BePo (F-43m) by a thermal average over PBEsol's bands (fitted to HSE06's, with spin-orbit coupling) -> holes' conductivity mass on HSE06's bands 0.274 mₑ
HfSnS3 (Pnma) by a thermal average over PBEsol's bands (fitted to HSE06's) -> holes' conductivity mass on HSE06's bands 0.673 mₑ